Calculations on Cs2VAs2 (Ibam) with r²SCAN+rVV10 yield an energy of formation of -0.67 eV/atom.
With r2SCAN meta-GGA, we obtain for Pt3Si5Sr2 (Ibam) an energy of formation of -0.85 eV/atom.
With r²SCAN+rVV10, we obtain for CoF2S6 (P-1) an energy of formation of -0.55 eV/atom.
With r²SCAN+rVV10, we obtain for BiRb2Sb (P2_12_12_1) an energy of formation of -0.52 eV/atom.